Simulation summary

## intermetallic W2Ru3Al [P4/mmm, no. 123]
rev-vdW-DF2 results
near-Fermi-level density of states (DOS, window half-width ≈ 0.2 eV): 0.828 states/eV per atom

## titanium silicide (TiSi) [Cmmm, no. 65], uniaxial ε_[001] = +1.5%, ε⊥ = 0
r2SCAN results
near-Fermi-level density of states (DOS, window half-width ≈ 0.2 eV): 0.515 states/eV per atom
average electron speed at the Fermi level: 4.580 10⁵ m/s
strain energy: 2.701 meV per atom
σ_uniaxial (tensile > 0): 3.935 GPa

## tin rhenium sulfide (SnReS4) [P3m1, no. 156]
LDA results
near-Fermi-level density of states (DOS, window half-width ≈ 0.2 eV): 0.355 states/eV per atom

## intermetallic Sr2Ag2In [C2/c, no. 15]
PBEsol results
near-Fermi-level density of states (DOS, window half-width ≈ 0.2 eV): 0.618 states/eV per atom
isotropic shear modulus μ (Hill approximation): 16.47 GPa
VRH-averaged elastic modulus E: 43.62 GPa
ν_VRH: 0.325
longitudinal wave velocity of the polycrystalline aggregate: 3.208 km s⁻¹
polycrystalline shear wave velocity: 1.635 km s⁻¹

## Ti2Ru2Co2ZnAl [P-4m2]
PBEsol results
near-Fermi-level density of states (DOS, window half-width ≈ 0.2 eV): 0.744 states/eV per atom
isotropic shear modulus μ (Hill approximation): 93.42 GPa
VRH-averaged elastic modulus E: 244.4 GPa
C11: 340.9 GPa
C12: 137.3 GPa
C13: 157.9 GPa

## intermetallic Pd2In3 [P-3m1, no. 164], (10-10)-plane biaxial strain: -1%
PBEsol results
near-Fermi-level density of states (DOS, window half-width ≈ 0.2 eV): 0.286 states/eV per atom
average in-plane stress (σxx + σyy)/2 (tensile > 0): -1.888 GPa

## intermetallic BaNi3 [R-3m, no. 166], (11-20) face, t_film = 8.1 Å
PBEsol results
near-Fermi-level density of states (DOS, window half-width ≈ 0.2 eV): 1.389 states/eV per atom

## HfPt3Zn2 [P4/mmm], on the lattice of VPt3Zn2
PBEsol results
near-Fermi-level density of states (DOS, window half-width ≈ 0.2 eV): 0.370 states/eV per atom

## NbTiGe [I4/mmm]
PBEsol results
near-Fermi-level density of states (DOS, window half-width ≈ 0.2 eV): 0.642 states/eV per atom
isotropic shear modulus μ (Hill approximation): 79.02 GPa
VRH-averaged elastic modulus E: 205.1 GPa
C11: 233.0 GPa
C12: 151.6 GPa
C13: 108.7 GPa

## Ti2PtAl3 [Cmmm]
N12 results
near-Fermi-level density of states (DOS, window half-width ≈ 0.2 eV): 0.706 states/eV per atom

## Ca2Ir3As4 [P4mm], -1.5% uniaxial strain along [001]
PBEsol results
near-Fermi-level density of states (DOS, window half-width ≈ 0.2 eV): 0.406 states/eV per atom
strain energy: 1.446 meV per atom
σ_uniaxial (tensile > 0): -1.670 GPa

## mercury tin sulfide (HgSnS) [Cmcm, no. 63], under 1 GPa
r2SCAN+rVV10 results
near-Fermi-level density of states (DOS, window half-width ≈ 0.2 eV): 0.081 states/eV per atom

## intermetallic YPd2Zn3 [P6/mmm, no. 191]
r2SCAN+rVV10 results
near-Fermi-level density of states (DOS, window half-width ≈ 0.2 eV): 0.514 states/eV per atom

## Ir3B2 [Imma], -1.5% uniaxial strain along [001], other dimensions held
BEEF-vdW results
near-Fermi-level density of states (DOS, window half-width ≈ 0.2 eV): 0.364 states/eV per atom

## hafnium tin silicide (Hf6SnSi) [Pm-3, no. 200]
PBEsol results
near-Fermi-level density of states (DOS, window half-width ≈ 0.2 eV): 1.176 states/eV per atom
isotropic shear modulus μ (Hill approximation): 49.00 GPa
VRH-averaged elastic modulus E: 129.7 GPa
C11: 240.9 GPa
C12: 62.84 GPa
C44: 32.09 GPa

## lanthanum scandium zirconium phosphide (La2ScZrP4) [P2/m, no. 10], using the Y2ScZrP4 cell parameters
HSE06 results
near-Fermi-level density of states (DOS, window half-width ≈ 0.2 eV): 0.193 states/eV per atom